Q: What does r2SCAN give for Mo3NiB3 (Cmcm)?
A: The superconducting gap parameter Δ is 0.028 meV, the λL is 59 nm, the coherence length in the superconducting state is 2300 nm, the γ (with electron-phonon mass enhancement) is 7.9 mJ/(K² mol of formula units), the N_↑(EF) + N_↓(EF) is 0.36 per eV per atom and the intraband plasma frequency Ωp is 3.9 eV.

Q: What does r2SCAN give for Mg2Ga5 (I4/mmm)?
A: The superconducting gap parameter Δ is 0.021 meV, the λL is 47 nm, the coherence length in the superconducting state is 6400 nm, the γ (with electron-phonon mass enhancement) is 4.7 mJ/(K² mol of formula units), the N_↑(EF) + N_↓(EF) is 0.21 per eV per atom and the intraband plasma frequency Ωp is 4.9 eV.

Q: What does PBEsol + spin-orbit coupling give for Hf2GaSb3 (P-4m2)?
A: The superconducting gap parameter Δ is 0.059 meV, the λL is 61 nm, the coherence length in the superconducting state is 1400 nm, the γ (with electron-phonon mass enhancement) is 8.1 mJ/(K² mol of formula units), the N_↑(EF) + N_↓(EF) is 0.40 per eV per atom and the intraband plasma frequency Ωp is 3.8 eV.

Q: What does r2SCAN give for LaMgPd (P-62m)?
A: The superconducting gap parameter Δ is 0.20 meV, the relative spread of the superconducting gap is 23 %, the λL is 81 nm, the coherence length in the superconducting state is 230 nm, the γ (with electron-phonon mass enhancement) is 8.3 mJ/(K² mol of formula units) and the N_↑(EF) + N_↓(EF) is 0.75 per eV per atom.

Q: What does r2SCAN give for SrRh2Sn2 (P4/nmm)?
A: The superconducting gap parameter Δ is 0.025 meV, the λL is 64 nm, the coherence length in the superconducting state is 3000 nm, the γ (with electron-phonon mass enhancement) is 7.5 mJ/(K² mol of formula units), the N_↑(EF) + N_↓(EF) is 0.46 per eV per atom and the intraband plasma frequency Ωp is 3.6 eV.

Q: What does r2SCAN give for CaZn2 (Imma)?
A: The superconducting gap parameter Δ is 0.020 meV, the λL is 50 nm, the coherence length in the superconducting state is 4600 nm, the γ (with electron-phonon mass enhancement) is 4.4 mJ/(K² mol of formula units), the N_↑(EF) + N_↓(EF) is 0.45 per eV per atom and the intraband plasma frequency Ωp is 4.7 eV.

Q: What does PBEsol + spin-orbit coupling give for hP12-tungsten diboride?
A: The superconducting gap parameter Δ is 0.034 meV, the λL is 42 nm, the coherence length in the superconducting state is 2900 nm, the γ (with electron-phonon mass enhancement) is 2.4 mJ/(K² mol of formula units), the N_↑(EF) + N_↓(EF) is 0.25 per eV per atom and the intraband plasma frequency Ωp is 5.5 eV.

Q: What does PBEsol + spin-orbit coupling give for HgSb2 (P-3m1)?
A: The superconducting gap parameter Δ is 0.33 meV, the relative spread of the superconducting gap is 38 %, the λL is 44 nm, the coherence length in the superconducting state is 380 nm, the γ (with electron-phonon mass enhancement) is 4.4 mJ/(K² mol of formula units) and the N_↑(EF) + N_↓(EF) is 0.36 per eV per atom.

Q: What does PBEsol + spin-orbit coupling give for LaPtGa6 (P4/mmm)?
A: The superconducting gap parameter Δ is 0.059 meV, the λL is 54 nm, the coherence length in the superconducting state is 1600 nm, the γ (with electron-phonon mass enhancement) is 8.5 mJ/(K² mol of formula units), the N_↑(EF) + N_↓(EF) is 0.31 per eV per atom and the intraband plasma frequency Ωp is 4.4 eV.

Q: What does r2SCAN give for Ta2N (P-31m)?
A: The superconducting gap parameter Δ is 0.052 meV, the λL is 58 nm, the coherence length in the superconducting state is 1500 nm, the γ (with electron-phonon mass enhancement) is 2.9 mJ/(K² mol of formula units), the N_↑(EF) + N_↓(EF) is 0.29 per eV per atom and the intraband plasma frequency Ωp is 4.0 eV.

Task: estimate the r2SCAN result for YGe2 (Cmmm).
Answer: superconducting gap parameter Δ 0.24 meV, relative spread of the superconducting gap 54 %, λL 68 nm, coherence length in the superconducting state 350 nm, γ (with electron-phonon mass enhancement) 3.1 mJ/(K² mol of formula units) and N_↑(EF) + N_↓(EF) 0.27 per eV per atom

Task: estimate the r2SCAN result for Heusler Cu2ZrAl (Fm-3m).
Answer: superconducting gap parameter Δ 0.021 meV, λL 42 nm, coherence length in the superconducting state 5500 nm, γ (with electron-phonon mass enhancement) 4.0 mJ/(K² mol of formula units), N_↑(EF) + N_↓(EF) 0.31 per eV per atom and intraband plasma frequency Ωp 5.5 eV

Task: estimate the r2SCAN result for skutterudite nickel triphosphide.
Answer: superconducting gap parameter Δ 0.73 meV, relative spread of the superconducting gap 35 %, λL 91 nm, coherence length in the superconducting state 53 nm, γ (with electron-phonon mass enhancement) 7.4 mJ/(K² mol of formula units) and N_↑(EF) + N_↓(EF) 0.50 per eV per atom

Q: What does r2SCAN give for BiPdSe (P2_13)?
A: The superconducting gap parameter Δ is 0.032 meV, the λL is 82 nm, the coherence length in the superconducting state is 1800 nm, the γ (with electron-phonon mass enhancement) is 4.9 mJ/(K² mol of formula units), the N_↑(EF) + N_↓(EF) is 0.49 per eV per atom and the intraband plasma frequency Ωp is 2.9 eV.

Q: What does r2SCAN give for Cu3Au-type ScIr3?
A: The superconducting gap parameter Δ is 1.2 meV, the relative spread of the superconducting gap is 45 %, the λL is 42 nm, the coherence length in the superconducting state is 42 nm, the γ (with electron-phonon mass enhancement) is 21 mJ/(K² mol of formula units) and the N_↑(EF) + N_↓(EF) is 1.19 per eV per atom.